{"compound": "Cs2KVBr6", "space_group": "Fm-3m, no. 225", "method": "r2SCAN+U+rVV10", "mean electron mass [electron masses]": 12.00}
{"compound": "Ca2Al2Se5", "space_group": "P-3m1, no. 164", "method": "rSCAN", "mean electron mass [electron masses]": 0.22}
{"compound": "CaMg2(PO4)2", "space_group": "P-3, no. 147", "method": "r²SCAN", "mean electron mass [electron masses]": 0.52}
{"compound": "LiNbSe3", "space_group": "R-3, no. 148", "method": "GGA-PBEsol", "remark": "doubtful: the gap is so narrow that the bands may be inverted", "mean electron mass [electron masses]": 0.59}
{"compound": "K3La3HfS8", "space_group": "R-3m, no. 166", "method": "r2SCAN+rVV10", "mean electron mass [electron masses]": 0.73}
{"compound": "MgV6O5F19", "space_group": "P1, no. 1", "method": "r2SCAN+U+rVV10", "mean electron mass [electron masses]": 30.00}
{"compound": "Hg3Bi2S2Cl8", "space_group": "C2/m, no. 12", "system": "(100)-plane biaxial strain: +1.6%", "method": "rev-vdW-DF2", "mean electron mass [electron masses]": 1.39}
{"compound": "RbTlSiS3", "space_group": "C2/m, no. 12", "method": "r2SCAN+rVV10", "mean electron mass [electron masses]": 1.10}
{"compound": "cesium hydride", "space_group": "Cmcm, no. 63", "method": "r2SCAN+rVV10", "mean electron mass [electron masses]": 0.45}
{"compound": "BTe", "space_group": "Fmm2, no. 42", "system": "+3.38% [010]/[100] shear strain", "method": "rev-vdW-DF2", "remark": "doubtful", "mean electron mass [electron masses]": 0.30}
{"compound": "NaBa3Pu2O9", "space_group": "Cm", "method": "r²SCAN", "mean electron mass [electron masses]": 47.00}
{"compound": "MgPb3Se3Te", "space_group": "R3m, no. 160", "method": "mBEEF", "mean electron mass [electron masses]": 1.71}
{"compound": "CsBaTmCl6", "space_group": "P-31c, no. 163", "method": "r2SCAN+rVV10", "mean electron mass [electron masses]": 0.54}
{"compound": "Na3PdCr2S6", "space_group": "C2/m, no. 12", "method": "r²SCAN", "mean electron mass [electron masses]": 4.60}
{"compound": "C7H7Cl2NO2S", "space_group": "P-1", "method": "r2SCAN+rVV10", "mean electron mass [electron masses]": 5.40}
{"compound": "ThRhSb", "space_group": "F-43m", "method": "r2SCAN+SOC", "mean electron mass [electron masses]": 0.36}
{"compound": "NaPbCuF6", "space_group": "P312, no. 149", "method": "r²SCAN", "mean electron mass [electron masses]": 5.60}
{"compound": "NaLi2RhCl6", "space_group": "R3, no. 146", "method": "r²SCAN", "mean electron mass [electron masses]": 6.30}
{"compound": "PbNpIrO6", "space_group": "P-31c, no. 163", "method": "r²SCAN", "mean electron mass [electron masses]": 4.70}
{"compound": "BaSrBi2O2S3", "space_group": "Cm, no. 8", "method": "GGA-PBEsol", "remark": "doubtful", "mean electron mass [electron masses]": 0.43}
{"compound": "Cs2AgLuCl6", "space_group": "Fm-3m, no. 225", "method": "r2SCAN+rVV10", "mean electron mass [electron masses]": 0.37}
{"compound": "magnesite (magnesium carbonate)", "system": "(0001)-plane biaxial strain: -0.75%", "method": "WC", "mean electron mass [electron masses]": 1.21}
{"compound": "Ra3Y2O5Cl2", "space_group": "I4/mmm, no. 139", "method": "r²SCAN", "mean electron mass [electron masses]": 0.49}
{"compound": "Be2Sn2AsP3", "space_group": "C2, no. 5", "method": "r²SCAN", "mean electron mass [electron masses]": 0.36}
{"compound": "chlorine", "space_group": "Cmce, no. 64", "system": "P = 6 GPa", "method": "rev-vdW-DF2", "mean electron mass [electron masses]": 5.41}
{"compound": "Ba2CdN2", "space_group": "I4/mmm, no. 139", "method": "GGA-PBEsol", "mean electron mass [electron masses]": 0.93}
{"compound": "C20H10N4O4", "space_group": "Cmce", "method": "r2SCAN+rVV10", "mean electron mass [electron masses]": 5.00}
{"compound": "NbOBrI2", "space_group": "C2/m, no. 12", "method": "mBEEF", "mean electron mass [electron masses]": 2.14}
{"compound": "YRhTe", "space_group": "F-43m, no. 216", "method": "r²SCAN", "mean electron mass [electron masses]": 0.25}
{"compound": "Ga4B3N6P", "space_group": "R3m", "method": "r²SCAN", "remark": "doubtful", "mean electron mass [electron masses]": 0.31}
{"compound": "MgCd4Se5", "space_group": "R3m, no. 160", "method": "vdW-DF-cx", "mean electron mass [electron masses]": 0.08}
{"compound": "Mn2F7", "space_group": "P-1, no. 2", "method": "r2SCAN+U+rVV10", "mean electron mass [electron masses]": 50.00}